Computed values

Compound  Symmetry  Functional  Cell volume V [Å³]  Number of formula units Z  Volume per atom [Å³]
Sn3SiC  Cm, no. 8  r²SCAN  468.3  4  23.41
SnInLaCa  Amm2, no. 38  r²SCAN+SOC  253.9  2  31.73